Crystal  Space group  Method  Result
BGa₃Sb₄  R3m, no. 160  MACE-MPA-0 (machine-learned potential)  volume of the unit cell (hexagonal axes) 644.3 Å³; number of formula units Z 3
Ag₁₂Au₃BrSTe₆  R3, no. 146  r²SCAN+rVV10  unit cell volume (hexagonal axes, Z = 3) 1605 Å³
Ba2ZrTiO6  Amm2  PET-MAD-S 1.6 (machine-learned potential)  volume of the unit cell 281.3 Å³; number of atoms in the cell 20
CHfSiTa  R3m, no. 160  PBE  unit cell volume (hexagonal axes) 178.6 Å³; number of atoms in the cell 12
TaCdCu intermetallic  P4/nmm, no. 129  PBEsol  conventional cell volume (Z = 2) 97.67 Å³
BGa₅P₆  Cm, no. 8  GFN1-xTB (tight binding)  cell volume V 493.9 Å³; number of atoms in the cell 24
NbO₈Si₂Y  I4̄m2, no. 119  PBEsol  unit-cell volume (24 atoms) 264.2 Å³
LuBiO4  P21/c  HSE06  cell volume V (24 atoms) 314.9 Å³
silver zinc tin sulfide Ag₂ZnSnS₄  Ama2, no. 40  PBEsol  cell volume (32 atoms) 715.0 Å³
perovskite LaLuO₃  -  HSE06  unit cell volume 293.4 Å³; number of formula units Z 4
Cd₄S₃Se  P4̄3m, no. 215  PBEsol  volume of the unit cell 205.0 Å³; number of formula units Z 1; volume per atom 25.63 Å³
scandium palladium germanide ScPd₆Ge₂  P6̄2m, no. 189  PBEsol  unit-cell volume 135.6 Å³; number of atoms in the cell 9; volume per atom 15.07 Å³